HSE06 hybrid DFT predicts that HoVO4 (space group I41/amd) has an electronic permittivity of 3.81, a refractive index of 1.95, a birefringence of 0.178, a reflectance below the gap of 0.104 and an electronic polarisability of 9.06 Å³ per formula unit.
r2SCAN meta-GGA gives FeRh5Al4 intermetallic (space group P4/mmm, #123) a states at the Fermi level per eV per atom of its element (Fe 3d) of 0.69, a states at the Fermi level per eV per atom of its element (Rh 4d) of 0.26 and a states at the Fermi level per eV per atom of its element (Al 3p) of 0.11.
r2SCAN meta-GGA predicts that Sr10Mg5WMo4O30 (space group P-1, #2) has an energy above hull of 0.0 meV/atom, a cohesive energy of 5.77 eV/atom, a density of 5.52 g/cm³ and a formation energy with spin-orbit coupling of -2.921 eV/atom.
r2SCAN meta-GGA predicts that the nickel palladium phosphide NiPdP (space group P-62m, #189) has a permittivity at 633 nm (ε2) of 18.
DFT (PBEsol) predicts that MgCu2VTe4 (space group I-42m) (on the lattice of MgCu2SnTe4) has a density of states within about 0.2 eV of the Fermi level of 0.475 states/eV per atom, a spin polarisation near the Fermi level of 95.97 % and a largest spin moment on one atom of 1.384 μB.
r2SCAN meta-GGA predicts that the zinc indium chromium sulfide Zn2InCr3S8 (space group R-3m, #166) has an elastic constant (C11) of 153 GPa, an elastic constant (C12) of 58.3 GPa, an elastic constant (C13) of 54.8 GPa, an elastic constant (C33) of 162 GPa, an elastic constant (C44) of 37.7 GPa and an elastic constant (C14) of 9.2 GPa.
r2SCAN meta-GGA gives Ba13O12 (space group Immm) a width of the clear window above the lowest plasmon of 0.16 eV, a width of the hyperbolic range of photon energy of 0.21 eV, a chroma C* of 9, a lightness L* of 36, a redness a* of 2 and a yellowness b* of -8.
r2SCAN + spin-orbit coupling gives Sr3B2S6 (space group C2/c) a valence spin splitting of 0.00 meV, a valence spin splitting coefficient α of 0.00 eV Å, a conduction spin splitting of 0.00 meV and a conduction spin splitting coefficient α of 0.00 eV Å.
r2SCAN+rVV10 predicts that RbK2TlCl4 (space group P2/m) has a mean electron effective mass of 0.73 electron masses.
r2SCAN meta-GGA gives Y6In2CO (space group Fm-3m, #225) a mean Bader charge (Y) of 1.47 e, a mean Bader charge (In) of -2.39 e, a mean Bader charge (C) of -2.46 e and a mean Bader charge (O) of -1.59 e.
r2SCAN+D3(BJ) predicts that Ca4AsS2Cl (space group I4/mmm, #139) has a mean electronic relative permittivity of 5.233 and a long-wavelength refractive index (mean over directions) of 2.288.
r2SCAN meta-GGA predicts that Sc5Co4Pt intermetallic (space group P4/mmm, #123) has a theoretical band gap of 0.0 eV.
r2SCAN with HSE06 band edges predicts that K at the Ba position in Ba(BF4)2 (space group C2/m, #12) (remark: further charges may be stable) has an emission width at 300 K (electron capture at charge 0) of 1.21 eV.
r2SCAN meta-GGA predicts that Ca2NiRhGa intermetallic (space group Imm2, #44) has a states at the Fermi level of 0.50 per eV per atom.
r2SCAN meta-GGA predicts that Ba2NiAu6Ge (space group R-3m) has an electrons per atom (filled shells, Ba 5p) of 6.0, a band centre from the Fermi level (filled shells, Ba 5p) of -14.23 eV, an electrons per atom (filled shells, Ni 3d) of 9.0, a band centre from the Fermi level (filled shells, Ni 3d) of -1.41 eV, an electrons per atom (filled shells, Au 5d) of 9.8 and a band centre from the Fermi level (filled shells, Au 5d) of -4.65 eV.
DFT (PBEsol) gives Hf3MnPd12 intermetallic (space group P4/mmm, #123) a volume of 15 Å³ per atom.
r2SCAN with HSE06 band edges gives the Ru2Si/silicon(110) metal-semiconductor junction, with Zr segregated at the interface (remark: this method failed its lab check) an electron barrier of 0.42 eV and a hole barrier of 0.70 eV.
HSE06 hybrid DFT predicts that glassy Si0.5Y0.26Sc0.24O1.75 (remark: a learned potential made the glass) has a theoretical gap with tail states of 5.789 eV.
r2SCAN+rVV10 gives glassy AlSiZrOxNy (Al:Si:Zr = 67:24:9, O:N = 65:35) (remark: a learned potential made the glass) a density of 3.289 g/cm³, a Young's modulus of 168.207 GPa, a mean coordination of the cations of 4.424, a mean bond length of 1.850 Å and a formation energy of -2.465 eV/atom.
r2SCAN+U gives the iridium vanadium oxide IrV3O8 (space group Pmmm, #47) a formation energy of -2.1 eV per atom.
r2SCAN meta-GGA predicts that Ti3Ga intermetallic (space group Pmmn, #59) has a shear modulus of 71.6 GPa, a Young's modulus of 179 GPa, a Poisson ratio of 0.25, a density of 5.45 g/cm³, a hydrostatic bulk modulus of 121 GPa and a universal anisotropy index of 0.20.
DFT-LDA predicts that a (10-10) slab of Ba2Pd6SiAs (space group R-3m, #166) (7.7 Å thick film) has a surface electron affinity of 3.4 eV.
r2SCAN with hybrid band edges gives an a-P0.6Sc0.4O2.1 gate dielectric on gallium nitride (remark: a learned potential made the glass) a hole barrier of 1.424 eV.
r2SCAN+rVV10 gives P63mc CdSe(10-10) on P-3m1 SrMg2Bi2(0001) a work of separation of 0.678 J/m², a shortest distance across of 2.56 Å and an interface dipole of 1.32 eV.
r2SCAN+rVV10 with HSE06 band edges predicts that an arsenic telluride (001)/cubic germanium telluride (111) junction has a valence offset (film less substrate) of -0.906 eV and a conduction offset (film less substrate) of -0.523 eV.
r2SCAN meta-GGA gives K3GdF6 (space group P21/c) a net magnetic moment of 0.7 μB per atom.
r2SCAN+rVV10 shifted to the HSE06 gap gives RhTeI (space group C2/m, #12) a refractive index at 589 nm (nearly perpendicular to the bc plane) of 3.57, a refractive index at 589 nm (at 3° from c) of 5.00 and a refractive index at 589 nm (along b) of 5.17.
r2SCAN + spin-orbit coupling predicts that electrons in magnesium vanadium oxide Mg4V2O9 (space group P-3c1, #165) (remark: The electrons are so heavy that they may hop rather than move in bands, which the calculation assumes) has a Seebeck coefficient at 300 K (doping 1e+18 per cm³) of -769 μV/K, a Seebeck coefficient at 300 K (doping 1e+19 per cm³) of -570 μV/K, a Seebeck coefficient at 300 K (doping 1e+20 per cm³) of -372 μV/K and a Seebeck coefficient at 300 K (doping 1e+21 per cm³) of -177 μV/K.
r2SCAN meta-GGA predicts that a (0001) slab of titanium chromium phosphide TiCrP (space group P-62m, #189) (outermost layer Cr3P2, subsurface Ti3P) has a work function of 4.2 eV.
r2SCAN meta-GGA gives LaPtCu2 intermetallic (space group R3m, #160) a colour CIELAB (L*) of 78, a colour CIELAB (a*) of 2, a colour CIELAB (b*) of 4 and a colour CIELAB (C*) of 5.
r2SCAN meta-GGA gives the zirconium nitride Zr4N5 (space group C2/m, #12) an elastic constant (C44) of 124 GPa, an elastic constant (C55) of 112 GPa, an elastic constant (C66) of 133 GPa, an elastic constant (C15) of -13.9 GPa, an elastic constant (C25) of -4.8 GPa and an elastic constant (C35) of 9.2 GPa.
r2SCAN meta-GGA predicts that Na4Pu3AsS8 (space group R-3m, #166) has a mean electron effective mass of 9.40 electron masses.